(1 0 0)-oriented Cr2Sm2C3 surface (C2/m, no. 12), top layer Sm, then Cr
functional: r2SCAN meta-GGA
vacuum work function: 3.24 eV

Ga2AuPt3Mg4 (C2, no. 5)
functional: PET-OMat-S (machine-learned potential)
V/N: 18.2 A^3/atom

Pb9Cl2O8F16 (R-3, no. 148)
functional: r2SCAN and r2SCAN+rVV10
ε_∞: 3.02
ionic contribution to the dielectric constant: 18.5
real part of the refractive index: 1.74
n_max − n_min: 0.004
below-bandgap Fresnel reflectance: 0.072
electronic polarizability: 54.7 Å³ per formula unit

C20H14O2 (P-1, no. 2)
functional: r2SCAN + spin-orbit coupling
spin splitting of the valence band: 0.00 meV
valence-band spin-splitting coefficient α: 0.00 eV Å
conduction-band spin splitting: 0.00 meV
conduction band spin splitting parameter α_c: 0.00 eV Å